Simulation summary

Calculations on trigonal BaMnUO₆ in P312 with r²SCAN+U shifted to the HSE06 gap yield a direct absorption edge (α = 1 μm⁻¹) of 3.65 eV, a theoretical absorption onset relative to the band gap of 0.08 eV, a direct absorption edge (α = 10 μm⁻¹) of 4.44 eV, a linear absorption coefficient (direct transitions, 589 nm) of 0.00 per μm and a maximum theoretical PV efficiency for a 0.5-micrometer-thick absorber (direct absorption only) of 0.7 %.
Calculations on orthorhombic SrAl₂(PO₄)₂F₂ in P2₁2₁2₁ with r²SCAN shifted to the HSE06 gap yield a direct absorption edge (α = 1 μm⁻¹) of 8.27 eV, a theoretical absorption onset relative to the band gap of 0.78 eV, a direct absorption edge (α = 10 μm⁻¹) of 9.29 eV, a linear absorption coefficient (direct transitions, 589 nm) of 0.00 per μm and a maximum theoretical PV efficiency for a 0.5-micrometer-thick absorber (direct absorption only) of 0.0 %.
With r²SCAN+U+rVV10 shifted to the HSE06 gap, we obtain for monoclinic C₂H₈N₂O₇V₂Zn₂ in P2₁ a direct absorption edge (α = 1 μm⁻¹) of 4.72 eV, a theoretical absorption onset relative to the band gap of 0.04 eV, a direct absorption edge (α = 10 μm⁻¹) of 4.81 eV, a linear absorption coefficient (direct transitions, 589 nm) of 0.00 per μm and a maximum theoretical PV efficiency for a 0.5-micrometer-thick absorber (direct absorption only) of 0.0 %.
Calculations on monoclinic Cs₃In₃(PO₄)₄ in C2/c with r²SCAN shifted to the HSE06 gap yield a direct absorption edge (α = 1 μm⁻¹) of 6.23 eV, a theoretical absorption onset relative to the band gap of 1.04 eV, a direct absorption edge (α = 10 μm⁻¹) of 6.97 eV, a linear absorption coefficient (direct transitions, 589 nm) of 0.00 per μm and a maximum theoretical PV efficiency for a 0.5-micrometer-thick absorber (direct absorption only) of 0.0 %.
Calculations on CaGa2Se4 in Cccm with r²SCAN+rVV10 shifted to the HSE06 gap yield a direct absorption edge (α = 1 μm⁻¹) of 3.55 eV, a theoretical absorption onset relative to the band gap of 0.87 eV, a direct absorption edge (α = 10 μm⁻¹) of 3.81 eV, a linear absorption coefficient (direct transitions, 589 nm) of 0.00 per μm and a maximum theoretical PV efficiency for a 0.5-micrometer-thick absorber (direct absorption only) of 0.9 %.
Calculations on monoclinic KNa₂CrF₆ in P2₁/c with r²SCAN+U shifted to the HSE06 gap yield a direct absorption edge (α = 1 μm⁻¹) of 6.10 eV, a theoretical absorption onset relative to the band gap of 0.06 eV, a direct absorption edge (α = 10 μm⁻¹) of 8.64 eV, a linear absorption coefficient (direct transitions, 589 nm) of 0.00 per μm and a maximum theoretical PV efficiency for a 0.5-micrometer-thick absorber (direct absorption only) of 0.0 %.
Calculations on orthorhombic SrInI₃ in Cmcm with r²SCAN+rVV10 shifted to the HSE06 gap yield a direct absorption edge (α = 1 μm⁻¹) of 3.77 eV, a theoretical absorption onset relative to the band gap of 0.28 eV, a direct absorption edge (α = 10 μm⁻¹) of 4.16 eV, a linear absorption coefficient (direct transitions, 589 nm) of 0.00 per μm and a maximum theoretical PV efficiency for a 0.5-micrometer-thick absorber (direct absorption only) of 0.3 %.
Calculations on monoclinic nickel phosphorus trisulfide in C2/m with r²SCAN+rVV10 shifted to the HSE06 gap yield a direct absorption edge (α = 1 μm⁻¹) of 3.02 eV, a theoretical absorption onset relative to the band gap of 0.08 eV, a direct absorption edge (α = 10 μm⁻¹) of 3.12 eV, a linear absorption coefficient (direct transitions, 589 nm) of 0.00 per μm and a maximum theoretical PV efficiency for a 0.5-micrometer-thick absorber (direct absorption only) of 4.2 %.
With r²SCAN+U shifted to the HSE06 gap, we obtain for orthorhombic Mg₁₄NiMnO₁₆ in Pmmm a direct absorption edge (α = 1 μm⁻¹) of 4.07 eV, a theoretical absorption onset relative to the band gap of 0.06 eV, a direct absorption edge (α = 10 μm⁻¹) of 4.29 eV, a linear absorption coefficient (direct transitions, 589 nm) of 0.00 per μm and a maximum theoretical PV efficiency for a 0.5-micrometer-thick absorber (direct absorption only) of 0.0 %.
With r²SCAN shifted to the HSE06 gap, we obtain for orthorhombic Li₂CuCl₃ in Imm2 a direct absorption edge (α = 1 μm⁻¹) of 4.39 eV, a theoretical absorption onset relative to the band gap of 0.23 eV, a direct absorption edge (α = 10 μm⁻¹) of 6.17 eV, a linear absorption coefficient (direct transitions, 589 nm) of 0.00 per μm and a maximum theoretical PV efficiency for a 0.5-micrometer-thick absorber (direct absorption only) of 0.0 %.
Calculations on triclinic C₁₀H₈O₅ in P1̄ with r²SCAN+rVV10 shifted to the HSE06 gap yield a direct absorption edge (α = 1 μm⁻¹) of 4.00 eV, a theoretical absorption onset relative to the band gap of 0.00 eV, a direct absorption edge (α = 10 μm⁻¹) of 4.06 eV, a linear absorption coefficient (direct transitions, 589 nm) of 0.00 per μm and a maximum theoretical PV efficiency for a 0.5-micrometer-thick absorber (direct absorption only) of 0.0 %.
Calculations on Sr3Cu3(PO4)4 in P21/c with r²SCAN shifted to the HSE06 gap yield a direct absorption edge (α = 1 μm⁻¹) of 3.95 eV, a theoretical absorption onset relative to the band gap of 0.15 eV, a direct absorption edge (α = 10 μm⁻¹) of 4.38 eV, a linear absorption coefficient (direct transitions, 589 nm) of 0.00 per μm and a maximum theoretical PV efficiency for a 0.5-micrometer-thick absorber (direct absorption only) of 0.0 %.
Calculations on K3GdSi2O7 in P63/mcm with r²SCAN shifted to the HSE06 gap yield a direct absorption edge (α = 1 μm⁻¹) of 6.10 eV, a theoretical absorption onset relative to the band gap of 0.87 eV, a direct absorption edge (α = 10 μm⁻¹) of 6.72 eV, a linear absorption coefficient (direct transitions, 589 nm) of 0.00 per μm and a maximum theoretical PV efficiency for a 0.5-micrometer-thick absorber (direct absorption only) of 0.0 %.
With r²SCAN+rVV10 shifted to the HSE06 gap, we obtain for KTlCu2Br4 in I222 a direct absorption edge (α = 1 μm⁻¹) of 3.87 eV, a theoretical absorption onset relative to the band gap of 0.23 eV, a direct absorption edge (α = 10 μm⁻¹) of 3.88 eV, a linear absorption coefficient (direct transitions, 589 nm) of 0.00 per μm and a maximum theoretical PV efficiency for a 0.5-micrometer-thick absorber (direct absorption only) of 0.1 %.
Calculations on Ca2PdF6 in P42/mnm with r²SCAN shifted to the HSE06 gap yield a direct absorption edge (α = 1 μm⁻¹) of 4.37 eV, a theoretical absorption onset relative to the band gap of 0.09 eV, a direct absorption edge (α = 10 μm⁻¹) of 4.41 eV, a linear absorption coefficient (direct transitions, 589 nm) of 0.00 per μm and a maximum theoretical PV efficiency for a 0.5-micrometer-thick absorber (direct absorption only) of 0.0 %.
Calculations on rhombohedral Na₂BaCaCl₆ in R3 with r²SCAN+rVV10 shifted to the HSE06 gap yield a direct absorption edge (α = 1 μm⁻¹) of 6.80 eV, a theoretical absorption onset relative to the band gap of 0.07 eV, a direct absorption edge (α = 10 μm⁻¹) of 7.31 eV, a linear absorption coefficient (direct transitions, 589 nm) of 0.00 per μm and a maximum theoretical PV efficiency for a 0.5-micrometer-thick absorber (direct absorption only) of 0.0 %.
Calculations on AgMgF3 in R-3c with r²SCAN shifted to the HSE06 gap yield a direct absorption edge (α = 1 μm⁻¹) of 5.08 eV, a theoretical absorption onset relative to the band gap of 0.80 eV, a direct absorption edge (α = 10 μm⁻¹) of 7.01 eV, a linear absorption coefficient (direct transitions, 589 nm) of 0.00 per μm and a maximum theoretical PV efficiency for a 0.5-micrometer-thick absorber (direct absorption only) of 0.0 %.
With r²SCAN shifted to the HSE06 gap, we obtain for monoclinic PuHfF₇ in P2₁ a direct absorption edge (α = 1 μm⁻¹) of 3.85 eV, a theoretical absorption onset relative to the band gap of 0.17 eV, a direct absorption edge (α = 10 μm⁻¹) of 7.25 eV, a linear absorption coefficient (direct transitions, 589 nm) of 0.00 per μm and a maximum theoretical PV efficiency for a 0.5-micrometer-thick absorber (direct absorption only) of 0.2 %.
With r²SCAN shifted to the HSE06 gap, we obtain for Mg2GeO4 in Imma a direct absorption edge (α = 1 μm⁻¹) of 5.09 eV, a theoretical absorption onset relative to the band gap of 0.16 eV, a direct absorption edge (α = 10 μm⁻¹) of 6.18 eV, a linear absorption coefficient (direct transitions, 589 nm) of 0.00 per μm and a maximum theoretical PV efficiency for a 0.5-micrometer-thick absorber (direct absorption only) of 0.0 %.
With r²SCAN+rVV10 shifted to the HSE06 gap, we obtain for orthorhombic BaSrOTe in Cmcm a direct absorption edge (α = 1 μm⁻¹) of 3.23 eV, a theoretical absorption onset relative to the band gap of 0.28 eV, a direct absorption edge (α = 10 μm⁻¹) of 3.70 eV, a linear absorption coefficient (direct transitions, 589 nm) of 0.00 per μm and a maximum theoretical PV efficiency for a 0.5-micrometer-thick absorber (direct absorption only) of 2.4 %.
Calculations on double perovskite Sr₂DySbO₆ with r²SCAN shifted to the HSE06 gap (remark: 4f levels left out) yield a direct absorption edge (α = 1 μm⁻¹) of 6.10 eV, a theoretical absorption onset relative to the band gap of 0.39 eV, a direct absorption edge (α = 10 μm⁻¹) of 6.49 eV, a linear absorption coefficient (direct transitions, 589 nm) of 0.00 per μm and a maximum theoretical PV efficiency for a 0.5-micrometer-thick absorber (direct absorption only) of 0.0 %.
Calculations on monoclinic strontium metaphosphate in P2₁/c with r²SCAN shifted to the HSE06 gap yield a direct absorption edge (α = 1 μm⁻¹) of 8.23 eV, a theoretical absorption onset relative to the band gap of 0.75 eV, a direct absorption edge (α = 10 μm⁻¹) of 9.20 eV, a linear absorption coefficient (direct transitions, 589 nm) of 0.00 per μm and a maximum theoretical PV efficiency for a 0.5-micrometer-thick absorber (direct absorption only) of 0.0 %.
Calculations on rhombohedral potassium cyanate in R3m with r²SCAN shifted to the HSE06 gap yield a direct absorption edge (α = 1 μm⁻¹) of 6.27 eV, a theoretical absorption onset relative to the band gap of 0.46 eV, a direct absorption edge (α = 10 μm⁻¹) of 8.45 eV, a linear absorption coefficient (direct transitions, 589 nm) of 0.00 per μm and a maximum theoretical PV efficiency for a 0.5-micrometer-thick absorber (direct absorption only) of 0.0 %.
Calculations on trigonal Rb₃Am(PO₄)₂ in P3̄m1 with r²SCAN shifted to the HSE06 gap yield a direct absorption edge (α = 1 μm⁻¹) of 5.20 eV, a theoretical absorption onset relative to the band gap of 1.69 eV, a direct absorption edge (α = 10 μm⁻¹) of 5.27 eV, a linear absorption coefficient (direct transitions, 589 nm) of 0.00 per μm and a maximum theoretical PV efficiency for a 0.5-micrometer-thick absorber (direct absorption only) of 0.1 %.
With r²SCAN+rVV10 shifted to the HSE06 gap, we obtain for triclinic C₂₄H₂₀BrNO₃ in P1 a direct absorption edge (α = 1 μm⁻¹) of 5.15 eV, a theoretical absorption onset relative to the band gap of 0.04 eV, a direct absorption edge (α = 10 μm⁻¹) of 5.23 eV, a linear absorption coefficient (direct transitions, 589 nm) of 0.00 per μm and a maximum theoretical PV efficiency for a 0.5-micrometer-thick absorber (direct absorption only) of 0.0 %.
Calculations on C2H4N8O6 in P-1 with r²SCAN+rVV10 shifted to the HSE06 gap yield a direct absorption edge (α = 1 μm⁻¹) of 4.36 eV, a theoretical absorption onset relative to the band gap of 0.04 eV, a direct absorption edge (α = 10 μm⁻¹) of 4.56 eV, a linear absorption coefficient (direct transitions, 589 nm) of 0.00 per μm and a maximum theoretical PV efficiency for a 0.5-micrometer-thick absorber (direct absorption only) of 0.0 %.
Calculations on monoclinic Na₂BeB₂O₅ in C2/c with r²SCAN shifted to the HSE06 gap yield a direct absorption edge (α = 1 μm⁻¹) of 7.16 eV, a theoretical absorption onset relative to the band gap of 0.40 eV, a direct absorption edge (α = 10 μm⁻¹) of 8.29 eV, a linear absorption coefficient (direct transitions, 589 nm) of 0.00 per μm and a maximum theoretical PV efficiency for a 0.5-micrometer-thick absorber (direct absorption only) of 0.0 %.
With r²SCAN shifted to the HSE06 gap, we obtain for orthorhombic scandium oxide in Pna2₁ a direct absorption edge (α = 1 μm⁻¹) of 6.12 eV, a theoretical absorption onset relative to the band gap of 0.13 eV, a direct absorption edge (α = 10 μm⁻¹) of 6.39 eV, a linear absorption coefficient (direct transitions, 589 nm) of 0.00 per μm and a maximum theoretical PV efficiency for a 0.5-micrometer-thick absorber (direct absorption only) of 0.0 %.
With r²SCAN shifted to the HSE06 gap, we obtain for monoclinic Tl₂Pt(CN)₄ in P2₁/c a direct absorption edge (α = 1 μm⁻¹) of 3.50 eV, a theoretical absorption onset relative to the band gap of 0.13 eV, a direct absorption edge (α = 10 μm⁻¹) of 3.55 eV, a linear absorption coefficient (direct transitions, 589 nm) of 0.00 per μm and a maximum theoretical PV efficiency for a 0.5-micrometer-thick absorber (direct absorption only) of 1.2 %.
Calculations on melilite-type Y₂Be₂SiO₇ with r²SCAN shifted to the HSE06 gap yield a direct absorption edge (α = 1 μm⁻¹) of 7.03 eV, a theoretical absorption onset relative to the band gap of 0.03 eV, a direct absorption edge (α = 10 μm⁻¹) of 7.66 eV, a linear absorption coefficient (direct transitions, 589 nm) of 0.00 per μm and a maximum theoretical PV efficiency for a 0.5-micrometer-thick absorber (direct absorption only) of 0.0 %.
Calculations on Cs2KU2O7 in Cmcm with r²SCAN+U shifted to the HSE06 gap yield a direct absorption edge (α = 1 μm⁻¹) of 4.35 eV, a theoretical absorption onset relative to the band gap of 1.51 eV, a direct absorption edge (α = 10 μm⁻¹) of 4.61 eV, a linear absorption coefficient (direct transitions, 589 nm) of 0.00 per μm and a maximum theoretical PV efficiency for a 0.5-micrometer-thick absorber (direct absorption only) of 0.3 %.
With r²SCAN+rVV10 shifted to the HSE06 gap, we obtain for rhombohedral RbIn₂AcBr₆ in R3 a direct absorption edge (α = 1 μm⁻¹) of 4.10 eV, a theoretical absorption onset relative to the band gap of 0.18 eV, a direct absorption edge (α = 10 μm⁻¹) of 4.14 eV, a linear absorption coefficient (direct transitions, 589 nm) of 0.00 per μm and a maximum theoretical PV efficiency for a 0.5-micrometer-thick absorber (direct absorption only) of 0.0 %.